First-principles data

Formula, Symmetry, System, Theory, Mean isomer shift against InSb [mm/s]
Ba2Pt4GaSb3, #115, Sb-121 Moessbauer spectrometry, r2SCAN, 1.12